According to r²SCAN, Lu5Co4Ge10 [P4/mbm] has a unit cell volume (38 atoms) of 644.5 Å³.

At the optB86b-vdW level, orthorhombic NaClO4 [Cmcm] shows a conventional cell volume of 320.9 Å³ and a number of formula units Z of 4.

At the r²SCAN+D3(BJ) level, YInSe3 [Cm] shows a unit cell volume (10 atoms) of 287.6 Å³.

At the r²SCAN+rVV10 level, C10H14MgN4O8 [P-1] shows a unit cell volume of 333.4 Å³ and a number of atoms in the cell of 37.

At the HSE level, Ag3SbS3 [P2_1/c] shows a volume of the conventional unit cell (Z = 4) of 646.5 Å³.

According to SevenNet-0 (machine-learned potential), MoRhP [Pnma] has a volume of the unit cell (Z = 4) of 168.3 Å³ and a volume per atom of 14.02 Å³.

At the r²SCAN level, Sc2Se3 [R-3c] shows a unit-cell volume (hexagonal axes, Z = 6) of 728.4 Å³.

At the GGA-PBEsol level, PbSn4Te5 [I4/mmm] shows a conventional cell volume of 632.1 Å³ and a number of formula units Z of 2.

At the r²SCAN level, K4Nb3O10 [I4/mmm] shows a cell volume V (34 atoms) of 477.4 Å³ and a volume per atom of 14.04 Å³.

According to rev-vdW-DF2, Zr3Si5C6Ge2 [P3m1] has a unit cell volume (Z = 1) of 229.1 Å³ and a volume per atom of 14.32 Å³.

According to r²SCAN+U+rVV10, KLaCo2O5 [P4/mmm] has a conventional cell volume (Z = 1) of 115.9 Å³.

At the r²SCAN level, Pr3As2S [Immm] shows a cell volume (12 atoms) of 324.7 Å³.

At the PET-OMat-S+D3(BJ) (machine-learned potential) level, RbTlS [C2/m] shows a unit cell volume of 417.4 Å³ and a number of atoms in the cell of 12.

At the PET-MAD-S 1.6 (machine-learned potential) level, ZrMoCN [P-3m1] shows a cell volume V of 94.02 Å³ and a number of atoms in the cell of 8.

According to r²SCAN+U+rVV10, VSiF7 [Immm] has a unit-cell volume of 275.2 Å³ and a number of atoms in the cell of 18.

According to r²SCAN+rVV10, HgAl2SiAs4 [I2_12_12_1] has a unit-cell volume of 740.8 Å³ and a number of atoms in the cell of 32.

At the r²SCAN level, Sc4Ru2PtIn [R-3m] shows a unit cell volume (hexagonal axes) of 429.1 Å³ and a number of atoms in the cell of 24.

At the r²SCAN+rVV10 level, NiBO3 [R-3] shows a cell volume (hexagonal axes, Z = 6) of 244.8 Å³.

According to B3LYP, MnGa2Se4 [I-4] has a cell volume V of 377.7 Å³ and a number of atoms in the cell of 14.

At the r²SCAN0 level, YAlF6 [Fm-3m] shows a unit cell volume of 495.0 Å³ and a number of formula units Z of 4.

At the PET-OMAD-S (machine-learned potential) level, Ti4V2PdAu [Pm] shows a unit cell volume of 120.0 Å³ and a number of atoms in the cell of 8.

At the r²SCAN level, Cs2Al2Sb2O7 [P-3m1] shows a unit-cell volume (13 atoms) of 244.1 Å³.

According to r²SCAN, Nb7Cu [I4/mmm] has a unit cell volume (Z = 2) of 277.4 Å³.

At the SevenNet-0 (machine-learned potential) level, 2H-CuInO2 [P63/mmc] shows a conventional cell volume (8 atoms) of 113.7 Å³ and a volume per atom of 14.21 Å³.